Computed values

We ran r2SCAN meta-GGA on the complex formed by La replacing Al and an Al vacancy in α-Al2O3 (space group R-3c) (remark: La_Al–v_Al can rearrange into a lower defect) and found that its metastable double acceptor level (-1/-2) above Ev is 1.49 eV. We ran PBE0 on the complex formed by C replacing O and interstitial F in monoclinic HfO2 (space group P21/c) (remark: C_O–F_i(+1) can rearrange into a lower defect; C_O–F_i can rearrange into a lower defect) and found that its metastable double donor level (+2/+1) above Ev is 3.23 eV. When Ge replacing Zr in monoclinic ZrO2 (space group P21/c) is calculated with HSE06 hybrid DFT, the metastable acceptor level (0/-1) above Ev is 3.96 eV, the metastable acceptor level (0/-1) below Ec is 1.25 eV, the metastable double acceptor level (-1/-2) above Ev is 3.46 eV and the metastable double acceptor level (-1/-2) below Ec is 1.75 eV.